Calculated properties

When CoV10 in C2/m, #12 is calculated with r2SCAN, the volumetric mass density is 6.65 g cm⁻³.
We ran r2SCAN+U on Co3La4O10 in P2_1/c, #14 and found that its volumetric mass density is 7.04 g cm⁻³.
When NiFe3Ce2 in R-3m, #166 is calculated with r2SCAN+rVV10, the volumetric mass density is 8.90 g cm⁻³, the energy above the lowest-energy combination of other phases is 118 meV atom⁻¹, the cohesive energy per atom is 4.74 eV/atom and the DOS at the Fermi level is 1.12 per eV per atom.
When SnNiMn2 in P4/mmm, #123 is calculated with r2SCAN, the volumetric mass density is 7.871 g cm⁻³, the mean nearest-neighbour distance is 2.747 Å, the unit cell dimension a is 3.885 Å, the c is 4.015 Å and the avg. NN distance at the Mn site (12 neighbors) is 2.778 Å.
When amorphous Ge53Zr26Ti16Pb5 oxide is calculated with r2SCAN+rVV10 (remark: a learned potential made the glass), the gravimetric density is 4.509 g cm⁻³, the E is 73.087 GPa, the average cation CN is 5.000, the average bond length d_avg is 1.961 Å and the formation energy is -2.461 eV/atom.
When Pt2Fe5 in C2/m, #12 is calculated with r2SCAN, the volumetric mass density is 12.20 g cm⁻³, the energy above the lowest-energy combination of other phases is 28 meV atom⁻¹, the cohesive energy per atom is 5.15 eV/atom and the DOS at the Fermi level is 0.70 per eV per atom.
We ran r2SCAN on Al6Ni3CoTi2 in I4mm, #107 and found that its volumetric mass density is 5.214 g cm⁻³, its mean nearest-neighbour distance is 2.524 Å, its unit cell dimension a is 4.013 Å, its c is 19.48 Å, its average bond length from Ni to its 8 closest atoms is 2.473 Å and its average bond length from Co to its 8 closest atoms is 2.466 Å.
We ran r2SCAN on HgLa3O in Pm-3m, #221 and found that its volumetric mass density is 8.171 g cm⁻³, its mean nearest-neighbour distance is 2.734 Å, its unit cell dimension a is 5.049 Å and its avg. NN distance at the Hg site (12 neighbors) is 3.570 Å.
We ran r2SCAN+U on Ti4CaO8 in P-1, #2 and found that its volumetric mass density is 3.45 g cm⁻³ and its energy above the lowest-energy combination of other phases is 76 meV atom⁻¹.
When RhNi2Hf in P4/mmm, #123 is calculated with r2SCAN, the volumetric mass density is 12.26 g cm⁻³, the energy above the lowest-energy combination of other phases is -8 meV atom⁻¹, the cohesive energy per atom is 5.89 eV/atom and the DOS at the Fermi level is 0.57 per eV per atom.
When amorphous Ge–Si–Se–S (27 at.% Ge, 31 at.% Si, 20 at.% Se and 22 at.% S) is calculated with r2SCAN+rVV10 (remark: a learned potential made the glass), the gravimetric density is 3.416 g cm⁻³, the E is 41.226 GPa, the mean coordination number ⟨r⟩ is 3.150, the average bond length d_avg is 2.343 Å and the formation energy is -0.188 eV/atom.
When amorphous Hf0.56Si0.26La0.18Ox is calculated with r2SCAN+rVV10 (remark: a learned potential made the glass), the specific mass is 6.99 g cm⁻³.
We ran r2SCAN on Pd3AuBi8 in R-3 and found that its volumetric mass density is 11.44 g cm⁻³, its energy above the lowest-energy combination of other phases is 25 meV atom⁻¹, its cohesive energy per atom is 2.97 eV/atom and its DOS at the Fermi level is 0.41 per eV per atom.
When HfRb2Br4Cl2 in C2/m, #12 is calculated with r2SCAN+rVV10, the volumetric mass density is 4.36 g cm⁻³.
When Mn2CaF6 in P4_2/mnm, #136 is calculated with r2SCAN+U, the volumetric mass density is 3.47 g cm⁻³ and the energy above the lowest-energy combination of other phases is 32 meV atom⁻¹.
We ran r2SCAN+rVV10 on C8H12BiCu2I5N4 in P-1, #2 and found that its volumetric mass density is 3.55 g cm⁻³.